[r2SCAN] ZnGa4Al (C2/c): ε_2^inter(0.5 eV) = 228, ε_2^inter(0.75 eV) = 154, ε_2^inter(1 eV) = 108, ε_2^inter(1.25 eV) = 71, ε_2^inter(1.5 eV) = 52, ε_2^inter(2 eV) = 26
[r2SCAN] Y2ZrInO (P4/mmm, #123): ε_2^inter(3 eV) = 9.9, ε_2^inter(5 eV) = 6.9
[r2SCAN] B2 LuZn (Pm-3m): ε_2^inter(3 eV) = 14, ε_2^inter(5 eV) = 5.1
[r2SCAN] La8Zn2Ga (C2/m, #12): ε_2^inter(3 eV) = 9.3, ε_2^inter(5 eV) = 4.6
[r2SCAN] ZrNiPt2 (P4/mmm): ε_2^inter(3 eV) = 28, ε_2^inter(5 eV) = 8.9
[r2SCAN] BaPd5In2 (Immm, #71): ε_2^inter(3 eV) = 9.5, ε_2^inter(5 eV) = 4.1
[r2SCAN] ZrRhSn (P-62m, #189): ε_2^inter(3 eV) = 19, ε_2^inter(5 eV) = 9.3
[r2SCAN] Ca2NiAl4Ge2 (I4/mmm): ε_2^inter(0.5 eV) = 22, ε_2^inter(0.75 eV) = 16, ε_2^inter(1 eV) = 11, ε_2^inter(1.25 eV) = 6.6, ε_2^inter(1.5 eV) = 7.6, ε_2^inter(2 eV) = 20
[r2SCAN] Ni2AuGa2 (P4/mbm, #127): ε_2^inter(0.5 eV) = 35, ε_2^inter(0.75 eV) = 31, ε_2^inter(1 eV) = 28, ε_2^inter(1.25 eV) = 19, ε_2^inter(1.5 eV) = 15, ε_2^inter(2 eV) = 20
[r2SCAN] Mg2PdSn2 (C2/m, #12): ε_2^inter(3 eV) = 15, ε_2^inter(5 eV) = 5.4
[r2SCAN] NbFe4Zn (F-43m, #216): ε_2^inter(0.5 eV) = 66, ε_2^inter(0.75 eV) = 71, ε_2^inter(1 eV) = 51, ε_2^inter(1.25 eV) = 34, ε_2^inter(1.5 eV) = 38, ε_2^inter(2 eV) = 27
[r2SCAN] Mg3PtAl3Sn2 (P-62m, #189): ε_2^inter(0.5 eV) = 12, ε_2^inter(0.75 eV) = 13, ε_2^inter(1 eV) = 7.5, ε_2^inter(1.25 eV) = 16, ε_2^inter(1.5 eV) = 26, ε_2^inter(2 eV) = 41
[r2SCAN] Ba3Pd2Ga3 (Cmcm, #63): ε_2^inter(0.5 eV) = 65, ε_2^inter(0.75 eV) = 48, ε_2^inter(1 eV) = 30, ε_2^inter(1.25 eV) = 22, ε_2^inter(1.5 eV) = 17, ε_2^inter(2 eV) = 10
[r2SCAN] Pt3Cu5 (Cmmm, #65): ε_2^inter(0.5 eV) = 68, ε_2^inter(0.75 eV) = 37, ε_2^inter(1 eV) = 31, ε_2^inter(1.25 eV) = 27, ε_2^inter(1.5 eV) = 24, ε_2^inter(2 eV) = 20
[r2SCAN] EuAuIn4 (Cmcm): ε_2^inter(3 eV) = 12, ε_2^inter(5 eV) = 3.5
[r2SCAN] Sc2ZnAl3 (Fmmm, #69): ε_2^inter(0.5 eV) = 32, ε_2^inter(0.75 eV) = 26, ε_2^inter(1 eV) = 25, ε_2^inter(1.25 eV) = 24, ε_2^inter(1.5 eV) = 23, ε_2^inter(2 eV) = 18
[r2SCAN] Mg5In2Al (I4/mmm, #139): ε_2^inter(3 eV) = 5.8, ε_2^inter(5 eV) = 1.1
[r2SCAN] Hf2Ni3AuAl2 (P3m1, #156): ε_2^inter(0.5 eV) = 19, ε_2^inter(0.75 eV) = 24, ε_2^inter(1 eV) = 38, ε_2^inter(1.25 eV) = 23, ε_2^inter(1.5 eV) = 17, ε_2^inter(2 eV) = 11
[r2SCAN] ScRuSb (Pnma, #62): ε_2^inter(3 eV) = 14, ε_2^inter(5 eV) = 8.7
[r2SCAN] Sc4RuRh3 (I4/mmm): ε_2^inter(3 eV) = 8.4, ε_2^inter(5 eV) = 14
[r2SCAN] Ca3Pd7Cu2 (R-3m, #166): ε_2^inter(3 eV) = 10, ε_2^inter(5 eV) = 4.7
[r2SCAN] Ba2AlGe2 (Ibam): ε_2^inter(0.5 eV) = 16, ε_2^inter(0.75 eV) = 6.4, ε_2^inter(1 eV) = 4.9, ε_2^inter(1.25 eV) = 6.2, ε_2^inter(1.5 eV) = 6.6, ε_2^inter(2 eV) = 12
[r2SCAN] CaPd2Ga (R-3m, #166): ε_2^inter(0.5 eV) = 16, ε_2^inter(0.75 eV) = 5.6, ε_2^inter(1 eV) = 3.3, ε_2^inter(1.25 eV) = 2.6, ε_2^inter(1.5 eV) = 2.4, ε_2^inter(2 eV) = 4.6
[r2SCAN] Sc4Pd2Cu3 (C2/m, #12): ε_2^inter(3 eV) = 9.9, ε_2^inter(5 eV) = 9.4